DFT-HSE06 predicts that LuAl(BO$_{3}$)$_{2}$ (space group R$\bar{3}$) has a cell volume (hexagonal axes, Z = 3) of 285.3 Å³. DFT-PBEsol gives Tl$_{5}$BiSe$_{4}$ (space group C2/m) a cell volume (Z = 2) of 601.7 Å³. DFT-PBEsol predicts that Mn3Ge (space group Pm-3m) has a cell volume of 46.40 Å³ and a number of formula units Z of 1. DFT-r2SCAN predicts that Hf4N3S (space group P63/mmc) has a cell volume of 206.2 Å³ and a number of atoms in the cell of 16. Stillinger-Weber (force field) predicts that Hg$_{6}$TeS$_{5}$ (space group P31m) has a cell volume of 316.3 Å³ and a number of formula units Z of 1. DFT-HSE06 predicts that Cs$_{3}$Rb$_{2}$CuSbAs (space group R3m) has a cell volume (hexagonal axes, 24 atoms) of 969.8 Å³. DFT (LDA) gives gamma-GeSe (space group P6$_{3}$mc) a cell volume of 179.4 Å³, a number of formula units Z of 4 and a volume per atom of 22.43 Å³. DFT-PBEsol predicts that L10 CuPd has a cell volume (2 atoms) of 26.00 Å³ and a volume per atom of 13.00 Å³. SevenNet-0+D3(BJ) (machine-learned potential) predicts that cristobalite-type BAsO4 (space group I-4) has a cell volume of 139.9 Å³, a number of formula units Z of 2 and a volume per atom of 11.66 Å³. DFT-r2SCAN gives Fe$_{4}$Co$_{8}$SiGe$_{3}$ (space group Pm$\bar{3}$m) a cell volume (16 atoms) of 183.0 Å³. GFN1-xTB (tight binding) gives Ga2Al2PSbAs2 (space group Pm) a cell volume of 187.8 Å³, a number of atoms in the cell of 8 and a volume per atom of 23.48 Å³. DFT-HSE06 predicts that NaSe$_{3}$ (space group Imm2) has a cell volume of 220.1 Å³, a number of formula units Z of 2 and a volume per atom of 27.52 Å³. DFT-r2SCAN predicts that RhBe$_{3}$Zn$_{2}$ (space group R$\bar{3}$m) has a cell volume (hexagonal axes) of 199.6 Å³ and a number of formula units Z of 3. r2SCAN0 predicts that BaSr$_{2}$(PO$_{4}$)$_{2}$ (space group R$\bar{3}$m) has a cell volume (hexagonal axes) of 513.6 Å³ and a number of atoms in the cell of 39. HSEsol gives BaCN$_{2}$ (space group R$\bar{3}$m) a cell volume (hexagonal axes) of 238.3 Å³ and a number of atoms in the cell of 12. vdW-DF3-opt2 gives InSe (space group Iba2) a cell volume of 454.1 Å³ and a number of formula units Z of 8. DFT-r2SCAN gives Ag$_{4}$IClBr$_{2}$ (space group I$\bar{4}$) a cell volume of 490.9 Å³ and a number of formula units Z of 2. DFT-r2SCAN gives Ba$_{2}$ScO$_{4}$ (space group I4/mmm) a cell volume (Z = 2) of 231.2 Å³. DFT-r2SCAN gives CuFeIrS$_{4}$ (space group Imma) a cell volume of 461.4 Å³ and a number of formula units Z of 4. DFT-r2SCAN gives Gd5Pd2Sb (space group I4/mcm) a cell volume (Z = 4) of 848.0 Å³. DFT-r2SCAN gives wurtzite GaSb (space group P63mc) a cell volume (4 atoms) of 115.2 Å³. DFT-r2SCAN predicts that La$_{3}$Ni$_{2}$Sn$_{2}$ (space group Immm) has a cell volume (Z = 2) of 375.8 Å³. r2SCAN+D3(BJ) predicts that wurtzite CdTe (space group P63mc) has a cell volume (4 atoms) of 137.4 Å³. HSE06+D3(BJ) gives NbTe2 (space group Fmm2) a cell volume (Z = 4) of 293.1 Å³. vdW-DF2 predicts that HfTiSe$_{4}$ (space group P2/m) has a cell volume of 159.3 Å³ and a number of formula units Z of 1. SCAN predicts that NbSiC$_{2}$ (space group P3m1) has a cell volume (Z = 1) of 49.06 Å³. PBE0 predicts that K$_{2}$SiO$_{3}$ (space group P2$_{1}$/c) (remark: it relaxed far from the starting structure) has a cell volume (72 atoms) of 1241 Å³. PET-OMat-S (machine-learned potential) gives Sr4SSe3 (space group R-3m) a cell volume (hexagonal axes) of 729.8 Å³ and a number of atoms in the cell of 24. PET-OMat-S (machine-learned potential) gives NaInZrSe$_{3}$ (space group P2$_{1}$/m) a cell volume (12 atoms) of 316.0 Å³. RPBE gives TiWRuCu (space group P4mm) a cell volume of 59.17 Å³, a number of atoms in the cell of 4 and a volume per atom of 14.79 Å³. DFT-PBEsol gives Rb4Mg4Bi3As (space group I4mm) a cell volume of 804.2 Å³ and a number of formula units Z of 2. DFT-r2SCAN gives ThCu$_{3}$ (space group Cmcm) a cell volume of 271.0 Å³ and a number of atoms in the cell of 16.